Simulation summary

According to PBEsol, BaAgZn2Pb (space group Imm2) has a volume of the conventional unit cell of 244.0 Å³ and a number of atoms in the cell of 10.

At the r²SCAN level, tetragonal CaRuIrSi₂ (space group I4̄m2) shows a unit cell volume (Z = 2) of 167.8 Å³.